{"formula": "wurtzite AlN", "sg": "P63mc", "xc": "DFT (PBE)", "total magnetic moment per formula unit [μB]": 0.00}
{"formula": "NiPd4Cu5", "sg": "P4/mmm, tetragonal", "xc": "r2SCAN meta-GGA", "total magnetic moment per formula unit [μB]": 0.74}